DFT results

Formula, Symmetry, Method, Result
monoclinic rubidium lead chloride (RbPb2Cl5), P2_1/c, revTPSS, volume of the conventional unit cell (32 atoms) 919.7 Å³; volume per atom 28.74 Å³
half-Heusler TiNiSi, -, DFT-LDA, unit-cell volume (Z = 4) 163.6 Å³
MnRu, Imma, DFT (r2SCAN), volume of the unit cell 110.0 Å³; number of formula units Z 4
tetragonal tin cadmium oxide (SnCdO2), P4mm, PBE+D3, volume of the conventional unit cell 72.85 Å³; number of formula units Z 1; volume per atom 18.21 Å³
tetragonal Ag16ScGa7Al8S32, I-4, r2SCANh, unit cell volume (128 atoms) 2756 Å³
Ti6AlSiC4, P-6m2, DFT (PBE), unit cell volume (12 atoms) 149.1 Å³; volume per atom 12.42 Å³
tetragonal calcium tin arsenide (CaSnAs2), I-42d, HSE06+D3, unit-cell volume (Z = 4) 435.8 Å³; volume per atom 27.24 Å³
tetragonal PGaO2S, P4mm, SevenNet-l3i5+D3(BJ) (machine-learned potential), unit cell volume 71.67 Å³; number of formula units Z 1